Simulation summary

r2SCAN meta-GGA gives Nb2Co2Au (space group P4/mbm) an ε1 at 633 nm of 13 and an Im(ε) at 633 nm of 26.